DFT results

In3Ga3As2Sb4 (space group P3m1) | PBEsol | unit cell volume 354.1 Å³ | number of atoms in the cell 12 | volume per atom 29.51 Å³
PtCu4 (space group R-3m) | PBEsol | volume of the unit cell (hexagonal axes, Z = 3) 185.2 Å³
VTaO4 (space group Pmn2_1) | SevenNet-l3i5 (machine-learned potential) | cell volume V (12 atoms) 139.3 Å³
VTaCSi (space group R3m) | PBEsol | cell volume (hexagonal axes, 12 atoms) 151.4 Å³ | volume per atom 12.62 Å³
LaYO3 (space group R-3) | r²SCAN | unit cell volume (hexagonal axes) 481.4 Å³ | number of atoms in the cell 30
Ba2TiSnO6 (space group P4/mmm) | BLYP | volume of the unit cell 145.4 Å³ | number of atoms in the cell 10 | volume per atom 14.54 Å³
In3GaAl2P6 (space group Cm) | HSE06 | unit cell volume 548.8 Å³ | number of atoms in the cell 24
SrCF (space group C2/m) | PBEsol | volume of the unit cell (Z = 4) 207.9 Å³ | volume per atom 17.32 Å³
TaP2NCl12 (space group C2/c) | r2SCAN+rVV10 | volume of the unit cell 1637 Å³ | number of atoms in the cell 64
Tl2NpBr2Cl4 (space group C2/m) | r2SCAN+rVV10 | unit-cell volume 555.1 Å³ | number of atoms in the cell 18 | volume per atom 30.84 Å³
Ta4AlC3 (space group P63/mmc) | HSE06+D3 | unit cell volume 196.6 Å³ | number of atoms in the cell 16
InP | PBE+D3(BJ) | cell volume V 206.3 Å³ | number of formula units Z 4 | volume per atom 25.79 Å³